Simulation summary

Bi2MgSe4 (R-3m), Al replacing Mg, in the growth that favours it most / r2SCAN+rVV10 with HSE06 band edges / formation energy (charge +1, Fermi level at VBM): -0.13 eV / formation energy (charge 0, Fermi level at VBM): 1.07 eV
Ge2SeS (Pmc2_1), Se-on-S antisite defect, in the growth that favours it most / r2SCAN+rVV10 with HSE06 band edges / formation energy (charge 0, Fermi level at VBM): 0.07 eV
Ti2Pd2AlSb (I-42d), Sn replacing Sb, in the growth that favours it most / r2SCAN with HSE06 band edges / formation energy (charge 0, Fermi level at VBM): 0.80 eV / formation energy (charge -1, Fermi level at VBM): 0.89 eV
Li2TaNbO6 (R3), O vacancy, site 9b at 0.05 0.34 0.78, in the growth that favours it most / r2SCAN with HSE06 band edges (remark: further charges may be stable) / formation energy (charge +2, Fermi level at VBM): -5.48 eV / formation energy (charge +1, Fermi level at VBM): -1.30 eV / formation energy (charge 0, Fermi level at VBM): 3.09 eV
Ca2SnO4 (calcium orthostannate) (Imma), La replacing Ca, site 4e at 0 0.25 0.61, in the growth that favours it most / r2SCAN with HSE06 band edges / formation energy (charge +1, Fermi level at VBM): -2.54 eV / formation energy (charge 0, Fermi level at VBM): 1.14 eV / formation energy (charge -1, Fermi level at VBM): 4.96 eV
1T-HfS2 (P-3m1), V on Hf's site, in the growth that favours it most / r2SCAN+rVV10 with HSE06 band edges / formation energy (charge +1, Fermi level at VBM): 0.59 eV / formation energy (charge 0, Fermi level at VBM): 0.83 eV / formation energy (charge -1, Fermi level at VBM): 1.58 eV / formation energy (charge -2, Fermi level at VBM): 3.20 eV
Cd4Te2SeS (I-42m), F on Te's site, in the growth that favours it most / r2SCAN+rVV10 with HSE06 band edges / formation energy (charge +1, Fermi level at VBM): 0.15 eV / formation energy (charge 0, Fermi level at VBM): 1.48 eV / formation energy (charge -1, Fermi level at VBM): 2.35 eV
Zn3GaAlSe6 (R3), Al vacancy, in the growth that favours it most / r2SCAN with HSE06 band edges / formation energy (charge +1, Fermi level at VBM): 1.78 eV / formation energy (charge -2, Fermi level at VBM): 4.14 eV / formation energy (charge -3, Fermi level at VBM): 5.87 eV
CaMg(AsO4)F (C2/c), As vacancy, in the growth that favours it most / r2SCAN with HSE06 band edges / formation energy (charge +2, Fermi level at VBM): 1.06 eV / formation energy (charge +1, Fermi level at VBM): 3.23 eV / formation energy (charge 0, Fermi level at VBM): 6.23 eV / formation energy (charge -1, Fermi level at VBM): 9.82 eV / formation energy (charge -2, Fermi level at VBM): 13.89 eV
MgHg2Te3 (Cc), Te vacancy, site 4a at 0.37 0.08 0.13, in the growth that favours it most / r2SCAN+rVV10 with HSE06 band edges (remark: further charges may be stable) / formation energy (charge +2, Fermi level at VBM): 0.45 eV / formation energy (charge 0, Fermi level at VBM): 1.38 eV
LiNbO3-type ZnSnO3 (R3c), Li on Zn's site, in the growth that favours it most / r2SCAN with HSE06 band edges / formation energy (charge +1, Fermi level at VBM): 1.26 eV / formation energy (charge 0, Fermi level at VBM): 1.92 eV / formation energy (charge -1, Fermi level at VBM): 2.71 eV
Bi3In5S12 (C2/m), S-on-Bi antisite defect, site 4i at 0.32 0 0.77, in the growth that favours it most / r2SCAN with HSE06 band edges (remark: further charges may be stable) / formation energy (charge +1, Fermi level at VBM): -0.05 eV / formation energy (charge -1, Fermi level at VBM): 2.47 eV
delafossite AgScO2 (R-3m), Mn replacing Sc, in equilibrium with the phases into which the crystal would decompose / r2SCAN with HSE06 band edges / formation energy (charge -1, Fermi level at VBM): 3.13 eV
GeSi2O6 (C2/c), native Ge interstitial, in the growth that favours it most / r2SCAN with HSE06 band edges (remark: further charges may be stable) / formation energy (charge +3, Fermi level at VBM): -3.78 eV / formation energy (charge +2, Fermi level at VBM): -4.00 eV / formation energy (charge +1, Fermi level at VBM): -0.83 eV / formation energy (charge 0, Fermi level at VBM): 1.81 eV
Ti2Pt2SnSi (Pm), C on Si's site, site 1a at 0.25 0 0.24, in the growth that favours it most / r2SCAN with HSE06 band edges / formation energy (charge +2, Fermi level at VBM): 4.88 eV / formation energy (charge +1, Fermi level at VBM): 4.80 eV / formation energy (charge 0, Fermi level at VBM): 4.70 eV / formation energy (charge -1, Fermi level at VBM): 5.82 eV / formation energy (charge -2, Fermi level at VBM): 6.62 eV / formation energy (charge -3, Fermi level at VBM): 7.75 eV
Tb3WO6(BO3) (P6_3), native O interstitial, in the growth that favours it most / r2SCAN with HSE06 band edges / formation energy (charge +2, Fermi level at VBM): 0.55 eV / formation energy (charge +1, Fermi level at VBM): 1.19 eV / formation energy (charge 0, Fermi level at VBM): 2.31 eV / formation energy (charge -1, Fermi level at VBM): 5.40 eV / formation energy (charge -2, Fermi level at VBM): 8.16 eV
K2SrP4O12 (I-4), Li replacing Sr, in the growth that favours it most / r2SCAN with HSE06 band edges (remark: further charges may be stable) / formation energy (charge 0, Fermi level at VBM): 1.42 eV / formation energy (charge -1, Fermi level at VBM): 3.56 eV
NaLaGa4S8 (Fddd), Si replacing Ga, site 32h at 0.12 0.26 0.75, in the growth that favours it most / r2SCAN with HSE06 band edges (remark: further charges may be stable) / formation energy (charge +1, Fermi level at VBM): -1.61 eV / formation energy (charge -1, Fermi level at VBM): 4.61 eV
Ba3In2O6 (I4/mmm), native O interstitial, in the growth that favours it most / r2SCAN with HSE06 band edges (remark: further charges may be stable) / formation energy (charge 0, Fermi level at VBM): 1.61 eV / formation energy (charge -1, Fermi level at VBM): 1.88 eV / formation energy (charge -2, Fermi level at VBM): 2.63 eV
calcite-type magnesium carbonate, S replacing O, in the growth that favours it most / r2SCAN with HSE06 band edges (remark: further charges may be stable) / formation energy (charge +2, Fermi level at VBM): -0.52 eV / formation energy (charge +1, Fermi level at VBM): 0.47 eV / formation energy (charge 0, Fermi level at VBM): 2.21 eV
La2O2Se (P-3m1), F on O's site, in the growth that favours it most / r2SCAN with HSE06 band edges / formation energy (charge +1, Fermi level at VBM): -2.52 eV
Ga4Sb3As (I-42m), O replacing As, in the growth that favours it most / r2SCAN+rVV10 with HSE06 band edges / formation energy (charge -1, Fermi level at VBM): 2.70 eV / formation energy (charge -2, Fermi level at VBM): 3.90 eV / formation energy (charge -3, Fermi level at VBM): 5.14 eV
Ag2Ga2TeS3 (C2), Te on S's site, site 4c at 0.25 0.71 0.7, in the growth that favours it most / r2SCAN with HSE06 band edges / formation energy (charge 0, Fermi level at VBM): 0.18 eV
LaTaO4 (Cmc21), Cl on O's site, site 4a at 0 0.09 0.58, in the growth that favours it most / r2SCAN with HSE06 band edges (remark: further charges may be stable; The perfect crystal gains by a distortion that a defect or a carrier set off in another calculation, so it is probably unstable at 0 K, and these numbers are for the undistorted form) / formation energy (charge +1, Fermi level at VBM): -2.08 eV / formation energy (charge 0, Fermi level at VBM): 2.51 eV